rMS-RPBEl predicts that MnFe5GeGa (space group Amm2) has a density of states within about 0.2 eV of the Fermi level of 0.711 states/eV per atom, a spin polarisation near the Fermi level of 14.16 % and a largest spin moment on one atom of 2.306 μB.

HSE12s predicts that FePt4 (space group I4/m) has a density of states within about 0.2 eV of the Fermi level of 0.539 states/eV per atom, a spin polarisation near the Fermi level of -46.98 % and a largest spin moment on one atom of 3.934 μB.